Simulation summary

Task: estimate the HSE06 with spin–orbit coupling result for electrons in InS [R3m, no. 160].
Answer: thermopower at 300 K for a doping level of 1e+18 cm⁻³ -278 uV/K, thermopower at 300 K for a doping level of 1e+19 cm⁻³ -110 uV/K and thermopower at 300 K for a doping level of 1e+20 cm⁻³ -29 uV/K

Task: estimate the HSE06 with spin–orbit coupling result for electrons in InBaGeF [P4/nmm, no. 129].
Answer: thermopower at 300 K for a doping level of 1e+21 cm⁻³ 4 uV/K

Q: What does r²SCAN with spin–orbit coupling give for electrons in Ag3PTe4 [Pmn21, no. 31] (remark: The undoped crystal's own electrons and holes change the coefficient by 10 μV/K or more up to 10¹⁸ per cm³ at 300 K, up to 10¹⁹ at 600 K and up to 10²⁰ at 900 K, and the second set's often at heavier doping and lower temperature too. Those values, of which some even have their sign reversed, hang on the gap, and on giving electrons and holes the same relaxation time. r2SCAN usually makes a gap too narrow. HSE06 gives these bands a gap of 0.52 eV)?
A: The thermopower at 300 K for a doping level of 1e+19 cm⁻³ is -163 uV/K, the thermopower at 300 K for a doping level of 1e+20 cm⁻³ is -114 uV/K and the thermopower at 300 K for a doping level of 1e+21 cm⁻³ is -41 uV/K.

Q: What does HSE06 with spin–orbit coupling give for holes in Sb2O6S [P21212, no. 18]?
A: The thermopower at 300 K for a doping level of 1e+18 cm⁻³ is 694 uV/K, the thermopower at 300 K for a doping level of 1e+19 cm⁻³ is 496 uV/K, the thermopower at 300 K for a doping level of 1e+20 cm⁻³ is 302 uV/K and the thermopower at 300 K for a doping level of 1e+21 cm⁻³ is 119 uV/K.

Task: estimate the HSE06 with spin–orbit coupling result for holes in AlGaMgSe4 [I-4, no. 82].
Answer: thermopower at 300 K for a doping level of 1e+18 cm⁻³ 611 uV/K, thermopower at 300 K for a doping level of 1e+19 cm⁻³ 414 uV/K, thermopower at 300 K for a doping level of 1e+20 cm⁻³ 226 uV/K and thermopower at 300 K for a doping level of 1e+21 cm⁻³ 89 uV/K

Task: estimate the r²SCAN with spin–orbit coupling result for electrons in LaY7O12 [C2/c].
Answer: thermopower at 300 K for a doping level of 1e+18 cm⁻³ -431 uV/K, thermopower at 300 K for a doping level of 1e+19 cm⁻³ -238 uV/K, thermopower at 300 K for a doping level of 1e+20 cm⁻³ -82 uV/K and thermopower at 300 K for a doping level of 1e+21 cm⁻³ -29 uV/K

Task: estimate the r²SCAN with spin–orbit coupling result for electrons in AlScSr2Se5 [Cmc21, no. 36].
Answer: thermopower at 300 K for a doping level of 1e+18 cm⁻³ -467 uV/K, thermopower at 300 K for a doping level of 1e+19 cm⁻³ -274 uV/K and thermopower at 300 K for a doping level of 1e+20 cm⁻³ -112 uV/K

Task: estimate the r²SCAN with spin–orbit coupling result for electrons in VCu3Se2S2 [Cmm2, no. 35] (remark: The undoped crystal's own electrons and holes change the coefficient by 10 μV/K or more up to 10¹⁹ per cm³ at 900 K, and the second set's often at heavier doping and lower temperature too. Those values, of which some even have their sign reversed, hang on the gap, and on giving electrons and holes the same relaxation time. r2SCAN usually makes a gap too narrow. HSE06 gives these bands a gap of 1.77 eV).
Answer: thermopower at 300 K for a doping level of 1e+18 cm⁻³ -672 uV/K, thermopower at 300 K for a doping level of 1e+19 cm⁻³ -474 uV/K, thermopower at 300 K for a doping level of 1e+20 cm⁻³ -280 uV/K and thermopower at 300 K for a doping level of 1e+21 cm⁻³ -114 uV/K